1. Na11Pd2Au7 in #12: r2SCAN meta-GGA crystallographic density Dx 7.28 g cm⁻³, decomposition energy ΔEd (compound minus competing phases) 28 meV/atom, E_coh 2.48 eV/atom, total DOS at the Fermi energy 0.27 per eV per atom
2. Ag2IrO2(AsO4) in #2: r2SCAN meta-GGA crystallographic density Dx 7.25 g cm⁻³, E_coh 4.03 eV/atom
3. YPt2Si2 in #129: r2SCAN meta-GGA crystallographic density Dx 10.36 g cm⁻³, decomposition energy ΔEd (compound minus competing phases) -68 meV/atom, E_coh 6.13 eV/atom, total DOS at the Fermi energy 0.44 per eV per atom
4. La2InGe2 in #127: r2SCAN meta-GGA crystallographic density Dx 6.77 g cm⁻³, decomposition energy ΔEd (compound minus competing phases) -42 meV/atom, total DOS at the Fermi energy 0.49 per eV per atom
5. CsICl2 in #166: r²SCAN+rVV10 crystallographic density Dx 4.00 g cm⁻³, decomposition energy ΔEd (compound minus competing phases) -52 meV/atom, E_coh 2.60 eV/atom; vs measured: density = 3.86 g/cm³
6. Li2ZnGe3 in #156: r2SCAN meta-GGA crystallographic density Dx 4.83 g cm⁻³, decomposition energy ΔEd (compound minus competing phases) 38 meV/atom, E_coh 2.93 eV/atom, total DOS at the Fermi energy 0.16 per eV per atom
7. KRu2Cl6 in #162: r2SCAN meta-GGA crystallographic density Dx 3.25 g cm⁻³, decomposition energy ΔEd (compound minus competing phases) 39 meV/atom, E_coh 3.41 eV/atom
8. Li2Mo3Ir15 in #12: GGA-PBEsol crystallographic density Dx 19.04 g cm⁻³, total DOS at the Fermi energy 0.67 per eV per atom
9. half-Heusler MnRhSb: r2SCAN meta-GGA crystallographic density Dx 8.18 g cm⁻³, decomposition energy ΔEd (compound minus competing phases) 27 meV/atom, E_coh 4.20 eV/atom, total DOS at the Fermi energy 0.58 per eV per atom
10. K2NaVO4 in #12: r2SCAN meta-GGA crystallographic density Dx 2.80 g cm⁻³, decomposition energy ΔEd (compound minus competing phases) -24 meV/atom, E_coh 4.73 eV/atom
11. Si3O4F4 in #19: r2SCAN meta-GGA crystallographic density Dx 2.29 g cm⁻³, decomposition energy ΔEd (compound minus competing phases) 15 meV/atom, E_coh 5.81 eV/atom
12. UNb4N5 in #194: r2SCAN meta-GGA crystallographic density Dx 9.92 g cm⁻³, decomposition energy ΔEd (compound minus competing phases) 70 meV/atom, E_coh 6.85 eV/atom, total DOS at the Fermi energy 0.38 per eV per atom